r²SCAN+rVV10 gives CaMnSe2 (calcium manganese selenide) in P3m1 a cell volume per atom of 25.8 Å³/atom.

SevenNet-l3i5 (machine-learned potential) predicts that TiFe4Zn in F-43m has a cell volume per atom of 12.5 Å³/atom.

DFT (r2SCAN) predicts that intermetallic Mg3Pd3Ga2 in Cmcm has a cell volume per atom of 17.0 Å³/atom.

r²SCAN+rVV10 gives C12H11IN2O in P-1 a cell volume per atom of 10.4 Å³/atom.